DFT results

formula	space group	case	theory	volume [Å³ per atom]
Cu2In5Mg4	#10	-	r2SCAN	20.6
GaGe3N5	#6	spin polarization neglected	r2SCAN	12.1
In4As3Te	I-42m	-	r2SCAN+rVV10	31.0
BaZnGa2Al	I-4m2	-	PET-MAD-S 1.6 (machine-learned potential)	22.2